{"compound": "YFe4B2", "space_group": "Cmmm", "method": "DFT (r2SCAN)", "bare conduction-electron plasma energy Ep [eV]": 3.71, "lowest principal unscreened plasma frequency [eV]": 3.15, "lowest plasmon energy [eV]": 17.63, "plasmonic quality factor −ε1/ε2 at 633 nm": 0.28, "solar absorptance αs (opaque) [%]": 37, "daylight transmittance of a 10 nm film [%]": 27}
{"compound": "HoMo6S8", "space_group": "R-3, No. 148", "method": "DFT (r2SCAN)", "bare conduction-electron plasma energy Ep [eV]": 1.48, "lowest principal unscreened plasma frequency [eV]": 0.99, "lowest plasmon energy [eV]": 21.76, "solar absorptance αs (opaque) [%]": 60, "daylight transmittance of a 10 nm film [%]": 25, "bandwidth of hyperbolic dispersion [eV]": 0.00}